First-principles data

wurtzite BeO, +3.6% axial strain in the [1$\bar{1}$00] direction / HSE06+BSE / lowest direct exciton binding energy: 0.643 eV / lowest dipole-allowed exciton energy: 8.566 eV / refractive index n at 589 nm with electron-hole interaction: 1.795; vs measured: unstrained BeO (hexagonal, P63mc): refractive index = 1.72 (at 589 nm); unstrained BeO (wurtzite, P63mc): exciton binding energy = 175 meV, or 0.175 eV
zinc-blende SiC, C–vacancy complex (C$_\text{Si}$–V$_\text{Si}$) / r²SCAN (remark: C_Si–v_Si can rearrange into a lower defect) / (0/1−) level relative to the valence band maximum: 1.10 eV